r2SCAN+U+rVV10 predicts that ScTi$_{8}$Cl$_{18}$ [P1, no. 1] has a unit cell volume (Z = 1) of 616.7 Å³ and a volume per atom of 22.84 Å³. GFN1-xTB (tight binding) gives 2H-SiC a unit cell volume of 45.27 Å³ and a number of atoms in the cell of 4. HSE06 hybrid DFT gives Pb2Ge3C [Imm2] a unit cell volume of 284.8 Å³, a number of atoms in the cell of 12 and a volume per atom of 23.73 Å³. DFT (PBE) gives Rh$_{2}$CuAl [Pmm2, no. 25] a unit cell volume (Z = 1) of 54.40 Å³ and a volume per atom of 13.60 Å³. HSE06 hybrid DFT predicts that Sr$_{2}$SnO$_{3}$Se [Ama2, no. 40] has a unit cell volume (Z = 4) of 579.7 Å³ and a volume per atom of 20.70 Å³. PET-OMat-S (machine-learned potential) predicts that WCo2Ni [P4/mmm] has a unit cell volume of 46.81 Å³ and a number of formula units Z of 1. HSE06 hybrid DFT predicts that MgCr$_{2}$HfN$_{4}$ [P2/m, no. 10] has a unit cell volume (Z = 1) of 78.80 Å³. r2SCAN meta-GGA predicts that Gd3B2N4 [Immm] has a unit cell volume of 222.7 Å³ and a number of formula units Z of 2. OFR2 gives MgHf$_{5}$ [P-62m, no. 189] a unit cell volume of 129.1 Å³, a number of formula units Z of 1 and a volume per atom of 21.52 Å³. r2SCAN meta-GGA gives BaAg5Al7 [Imm2] a unit cell volume of 485.9 Å³, a number of atoms in the cell of 26 and a volume per atom of 18.69 Å³. r2SCAN meta-GGA predicts that PdRh$_{2}$ [P-3m1, no. 164] has a unit cell volume (3 atoms) of 42.32 Å³. PBEsol+D3(BJ) gives KHI$_{2}$ [I4/mcm, no. 140] a unit cell volume of 488.6 Å³ and a number of atoms in the cell of 16. Stillinger-Weber (force field) gives Cd$_{8}$SSe$_{7}$ [Pm, no. 6] a unit cell volume of 437.0 Å³ and a number of formula units Z of 1. r2SCAN meta-GGA gives Fe$_{2}$Pd$_{6}$Ag [C2/m, no. 12] a unit cell volume (Z = 2) of 264.8 Å³. r2SCAN meta-GGA predicts that La$_{4}$AlSbSe$_{2}$ [P2/m, no. 10] has a unit cell volume (8 atoms) of 252.3 Å³ and a volume per atom of 31.54 Å³. MACE-MPA-0 (machine-learned potential) gives SiO$_{2}$ [I-4, no. 82] (remark: doubtful) a unit cell volume (Z = 8) of 397.3 Å³.